When Br4CdV [C2/m] (spin-parallel state) is calculated with GAM, the largest spin moment on one atom is 2.748 μB.